Computed values

rhombohedral Sn$_{2}$Fe$_{3}$ [R$\bar{3}$m], at a pressure of 6 GPa by mBEEF → average DOS within approximately ±0.2 eV of the Fermi level 0.419 states/eV per atom, electron spin polarization in an energy window around E$_{F}$ 0.83 %, largest atomic spin magnetic moment 2.316 Bohr magnetons; vs measured: Sn2Fe3 (rhombohedral, R-3m) at ambient pressure: ordered moment = 2.02 μB (for Fe, 4.2 K)
tetragonal Al$_{5}$Ga$_{2}$Ca$_{2}$ [P4/mmm] by r2SCAN → real part of the relative permittivity at 633 nm -4.0, optical dielectric constant (imaginary part, 633 nm) 42
Fr2LiPuBr6 [Fm-3m] by r2SCAN+U → Pu 6d electron count per atom (filled states) 2.0, Pu 5f electron count per atom (filled states) 5.3, occupied Pu 5f band centre relative to the VBM -0.55 eV, Br 4p electron count per atom (filled states) 5.5, occupied Br 4p band centre relative to the VBM -1.93 eV
orthorhombic AlInBa$_{2}$Se$_{5}$ [Cmc2$_{1}$] by r2SCAN+rVV10 → average volume of barium atoms by Bader partitioning 26.6 Å³, average volume of indium atoms by Bader partitioning 17.9 Å³, average volume of aluminum atoms by Bader partitioning 6.5 Å³, average volume of selenium atoms by Bader partitioning 35.7 Å³
Fd-3m MgAl2O4(110) on P-4m2 AlGaAs2(112) [zincblende (110)] by r2SCAN+rVV10 → separation work 1.39 J m-2, closest atomic contact across the interface 1.80 angstrom, interfacial dipole -1.37 eV
BiCuPdSe3 [P212121], Mg on Cu's site, in the growth that favours it most by r2SCAN with HSE06 band edges (remark: further charges may be stable) → formation energy at the VBM for charge state +1 -0.05 eV, formation energy at the VBM for charge state 0 0.95 eV
cubic Pt(110)/orthorhombic OsSb$_{2}$(110) stack by r2SCAN+rVV10 with HSE06 band edges (remark: this method failed a lab check: a barrier's change between two metals on one substrate) → n-type Schottky barrier height 0.0604 eV, p-type Schottky barrier height 0.824 eV
HfTaC [P3m1] by r2SCAN → total DOS at the Fermi energy calculated with SOC 0.80 per eV per atom, atomisation energy per atom including spin-orbit effects 7.73 eV per atom
ScHf4N4 [I4/m] by r2SCAN → volume 12.9 A^3/atom
Y7ScO12 [C2/c], holes by r2SCAN+SOC (remark: The holes are so heavy that they may hop rather than move in bands, which the calculation assumes) → thermopower at 600 K for a doping level of 1e+18 cm⁻³ 811 uV/K, thermopower at 600 K for a doping level of 1e+19 cm⁻³ 612 uV/K, thermopower at 600 K for a doping level of 1e+20 cm⁻³ 414 uV/K, thermopower at 600 K for a doping level of 1e+21 cm⁻³ 214 uV/K
TlSr2ScO5 [Ima2] by r2SCAN → V$_{zz}$ at the Sc nucleus 6.34 ×10²¹ V/m², (V$_{xx}$ − V$_{yy}$)/V$_{zz}$ at the Sc site 0.21, absolute value of eQV_zz/h at the scandium nucleus 33.7 MHz, highest NQR transition frequency for Sc 7.19 MHz
orthorhombic Ga$_{3}$PtLa$_{3}$ [Imm2] by r2SCAN → total DOS at the Fermi energy calculated with SOC 0.96 per eV per atom
orthorhombic Ag$_{3}$Sb [Pmmn] by r2SCAN → calculated E$_{g}$ 0.00 eV; vs measured: Ag3Sb (phase not stated): band gap = 0 eV (metallic, no gap)
tetragonal CuTi$_{10}$Sb$_{5}$ [I422] by r2SCAN → Im ε$_{inter}$ at ħω = 0.5 eV 70, Im ε$_{inter}$ at ħω = 0.75 eV 48, Im ε$_{inter}$ at ħω = 1 eV 35, Im ε$_{inter}$ at ħω = 1.25 eV 28, Im ε$_{inter}$ at ħω = 1.5 eV 21, Im ε$_{inter}$ at ħω = 2 eV 13
Ga$_{0.6875}$In$_{0.3125}$P/Ga$_{0.5}$Al$_{0.5}$As interface, coherently strained to (001)-oriented GaAs by HSE06+SOC → CBO (Ga0.5Al0.5As − Ga0.6875In0.3125P) 0.127 eV, VBO (Ga0.6875In0.3125P − Ga0.5Al0.5As) -0.131 eV, calculated bandgap of Ga0.6875In0.3125P 1.960 eV, calculated bandgap of Ga0.5Al0.5As 1.956 eV
tetragonal Co$_{8}$Mn [I4/mmm] by PBEsol → current-weighted carrier mean free path ℓ (300 K) 18 nm, current spin polarization (majority spin positive) 84 %
orthorhombic Sn$_{2}$Pd$_{2}$TaSc [Pmn2$_{1}$] by r2SCAN → volume 20.6 A^3/atom
orthorhombic Ga$_{4}$Ag [Imma] by r2SCAN → hyperbolic spectral bandwidth Δ(ħω) 0.00 eV, mean ε2 over 800–2500 nm (interband only, no Drude term) 83
orthorhombic Ga$_{2}$CuLa [Cmmm] by r2SCAN → Ga 4s electron count per atom (filled states) 1.1, DOS-weighted average of E − E$_{F}$ over occupied Ga 4s states -6.35 eV, Ga 4p electron count per atom (filled states) 2.3, DOS-weighted average of E − E$_{F}$ over occupied Ga 4p states -2.44 eV
monoclinic CrMo$_{5}$N$_{6}$ [C2/m] by optB86b-vdW → average DOS within approximately ±0.4 eV of the Fermi level 0.570 states/eV per atom, electron spin polarization in an energy window around E$_{F}$ 11.06 %, largest atomic spin magnetic moment 2.649 Bohr magnetons
monoclinic Zn$_{2}$HgTe$_{3}$ [Cc], H at an interstitial site (H$_{i}$) by r2SCAN+rVV10 with HSE06 band edges → (+1/-1) charge transition level above the VBM 1.04 eV, (+1/-1) charge transition level below the CBM 0.40 eV
monoclinic Mo$_{4}$K$_{5}$O$_{14}$F [C2/c] by r2SCAN → average Bader charge of K 0.89 e, average Bader charge of Mo 2.72 e, average Bader charge of O -1.04 e, average Bader charge of F -0.78 e
orthorhombic WSr$_{3}$N$_{4}$ [Pmn2$_{1}$], La atom occupying a Sr lattice site (LaSr), Wyckoff position 4b at (0.24, 0.33, 0.5) by r2SCAN with HSE06 band edges → N$_{unpaired}$ (q = +1) 0.00, N$_{unpaired}$ (q = 0) 1
tetragonal GaCd$_{2}$AgSe$_{4}$ [I$\bar{4}$2m], Cd-on-Ga antisite (CdGa), optimal growth conditions for forming the defect by r2SCAN+rVV10 with HSE06 band edges → formation energy at the VBM for charge state 0 1.28 eV, formation energy at the VBM for charge state -1 1.37 eV
orthorhombic IrCaSi$_{2}$ [Cmcm] by r2SCAN → Ca 3d PDOS at E$_{F}$ (states/eV/Ca atom) 0.29, Ir 5d PDOS at E$_{F}$ (states/eV/Ir atom) 0.39, Si 3p PDOS at E$_{F}$ (states/eV/Si atom) 0.31
orthorhombic CdMgSSe [Pmm2] by LDA → volume 24.4 A^3/atom
tetragonal NiCs$_{3}$F$_{7}$ [P4/mbm] by r2SCAN+U → calculated E$_{g}$ 1.29 eV
cubic PrCd(111) on top of TiO$_{2}$(101) (P4$_{2}$/mnm) by r2SCAN+rVV10 (remark: this method failed a lab check: work of separation) → separation work 1.87 J m-2
orthorhombic InHf$_{3}$N [Pmmm] by PBEsol → calculated E$_{g}$ 0.00 eV
hexagonal Mo$_{4}$N$_{3}$H [P6$_{3}$/mmc] by PBEsol → volume 9.5 A^3/atom
monoclinic C$_{14}$H$_{12}$N$_{2}$NiO$_{2}$ [P2$_{1}$/c] by r2SCAN+rVV10 → volume 9.2 A^3/atom
trigonal Ce$_{2}$H$_{2}$ICl$_{3}$ [P3m1] by r2SCAN+rVV10 → occupied I 5p band centre relative to the VBM -2.92 eV, Cl 3p electron count per atom (filled states) 5.3, occupied Cl 3p band centre relative to the VBM -4.58 eV